Calculated properties

r2SCAN + SOC gives SrSnSe₂ in P2₁/c a valence-band spin-splitting energy of 0.00 meV, a k-linear spin-splitting coefficient of the valence band of 0.00 eV Å, a spin splitting of the conduction band of 0.00 meV and a conduction-band spin-splitting coefficient α of 0.00 eV Å.

r2SCAN + SOC gives MgCl₂·H₂O in Pnma a valence-band spin-splitting energy of 0.00 meV, a k-linear spin-splitting coefficient of the valence band of 0.00 eV Å, a spin splitting of the conduction band of 0.00 meV and a conduction-band spin-splitting coefficient α of 0.00 eV Å.

r2SCAN + SOC predicts that AlS in C2/m has a valence-band spin-splitting energy of 0.00 meV, a k-linear spin-splitting coefficient of the valence band of 0.00 eV Å, a spin splitting of the conduction band of 0.00 meV and a conduction-band spin-splitting coefficient α of 0.00 eV Å.

r2SCAN + SOC gives Cs3TlCl6 in P21/c a valence-band spin-splitting energy of 0.00 meV, a k-linear spin-splitting coefficient of the valence band of 0.00 eV Å, a spin splitting of the conduction band of 0.00 meV and a conduction-band spin-splitting coefficient α of 0.00 eV Å.

r2SCAN + SOC predicts that Li2Sn(OH)6 in P21/c has a valence-band spin-splitting energy of 0.00 meV, a k-linear spin-splitting coefficient of the valence band of 0.00 eV Å, a spin splitting of the conduction band of 0.00 meV and a conduction-band spin-splitting coefficient α of 0.00 eV Å.

r2SCAN + SOC gives Ca3Si2As4 in C2/c a valence-band spin-splitting energy of 0.00 meV, a k-linear spin-splitting coefficient of the valence band of 0.00 eV Å, a spin splitting of the conduction band of 0.00 meV and a conduction-band spin-splitting coefficient α of 0.00 eV Å.

r2SCAN + SOC predicts that Rb2NaTl3Br6 in C2/m has a valence-band spin-splitting energy of 0.00 meV, a k-linear spin-splitting coefficient of the valence band of 0.00 eV Å, a spin splitting of the conduction band of 0.00 meV and a conduction-band spin-splitting coefficient α of 0.00 eV Å.

r2SCAN + SOC gives Sn₄Se₃S in Pm a valence-band spin-splitting energy of 15 meV and a spin splitting of the conduction band of 15 meV.

r2SCAN + SOC gives Tl₂HgSiF₆ in C2/m a valence-band spin-splitting energy of 0.00 meV, a k-linear spin-splitting coefficient of the valence band of 0.00 eV Å, a spin splitting of the conduction band of 0.00 meV and a conduction-band spin-splitting coefficient α of 0.00 eV Å.

r2SCAN + SOC predicts that C₁₆H₁₉NO₂S in P1̄ has a valence-band spin-splitting energy of 0.00 meV, a k-linear spin-splitting coefficient of the valence band of 0.00 eV Å, a spin splitting of the conduction band of 0.00 meV and a conduction-band spin-splitting coefficient α of 0.00 eV Å.

r2SCAN + SOC gives FrLi₃S₂ in C2/m a valence-band spin-splitting energy of 0.00 meV, a k-linear spin-splitting coefficient of the valence band of 0.00 eV Å, a spin splitting of the conduction band of 0.00 meV and a conduction-band spin-splitting coefficient α of 0.00 eV Å.

r2SCAN + SOC gives MgZnO2 in R-3m a valence-band spin-splitting energy of 0.00 meV, a k-linear spin-splitting coefficient of the valence band of 0.00 eV Å, a spin splitting of the conduction band of 0.00 meV and a conduction-band spin-splitting coefficient α of 0.00 eV Å.

r2SCAN + SOC predicts that CsAgBrF in P63mc has a valence-band spin-splitting energy of 0.00 meV, a k-linear spin-splitting coefficient of the valence band of 0.09 eV Å, a spin splitting of the conduction band of 0.00 meV and a conduction-band spin-splitting coefficient α of 0.09 eV Å.

r2SCAN + SOC predicts that Rb₂BeH₄ in Pnma has a valence-band spin-splitting energy of 0.00 meV, a k-linear spin-splitting coefficient of the valence band of 0.00 eV Å, a spin splitting of the conduction band of 0.00 meV and a conduction-band spin-splitting coefficient α of 0.00 eV Å.

r2SCAN + SOC predicts that C₁₀H₈F₆N₈O in Cc has a valence-band spin-splitting energy of 0.00 meV and a spin splitting of the conduction band of 0.00 meV.

r2SCAN + SOC predicts that Ba2Sb2O5 in P21/c has a valence-band spin-splitting energy of 0.00 meV, a k-linear spin-splitting coefficient of the valence band of 0.00 eV Å, a spin splitting of the conduction band of 0.00 meV and a conduction-band spin-splitting coefficient α of 0.00 eV Å.